Ti₃TaMn₄ [C2/m, No. 12] by GGA-PBEsol → cell volume 416.5 Å³, number of atoms in the cell 32
ZrTiV₂Si₈ [C222, No. 21] by GGA-PBEsol → cell volume 329.2 Å³, number of formula units Z 2
SnY4S7 [P-3m1] by r2SCAN+rVV10 → cell volume (12 atoms) 302.9 Å³, volume per atom 25.24 Å³
Rb₆Au₂S [Pnnm, No. 58] by r²SCAN → cell volume (18 atoms) 1009 Å³, volume per atom 56.04 Å³
B1 YS by GGA-PBE → cell volume (Z = 4) 167.8 Å³
Ag₂AuBi [Cmcm, No. 63] by r²SCAN → cell volume 336.5 Å³, number of atoms in the cell 16
NaPrSe₂ [R3̄m, No. 166] by PET-OMat-S (machine-learned potential) → cell volume (hexagonal axes, Z = 3) 339.8 Å³
V₄GaGe [P4/mmm, No. 123] by SevenNet-l3i5 (machine-learned potential) → cell volume (6 atoms) 83.42 Å³
HfRuGa [P-62m] by GGA-PBEsol → cell volume (Z = 3) 142.4 Å³, volume per atom 15.82 Å³
BaCdS₂ [Pmc2₁, No. 26] by r2SCAN+rVV10 → cell volume 438.2 Å³, number of atoms in the cell 16
ZrNi2Al5 [I4/mmm] by r²SCAN → cell volume 231.4 Å³, number of atoms in the cell 16
MgZrAuZn [F4̄3m, No. 216] by PET-OMat-S (machine-learned potential) → cell volume 294.9 Å³, number of formula units Z 4
In₂AlPTe₃ [Cm, No. 8] by vdW-DF3-opt1 → cell volume 425.7 Å³, number of formula units Z 2, volume per atom 30.41 Å³
Pt₄Co [I4/m, No. 87] by GGA-PBEsol → cell volume (10 atoms) 142.6 Å³
CsMgF₃ [P6₃/mmc, No. 194] by HSE → cell volume 465.0 Å³, number of atoms in the cell 30
KAg₂SbS₄ [I4̄2m, No. 121] by r²SCAN → cell volume (Z = 2) 406.2 Å³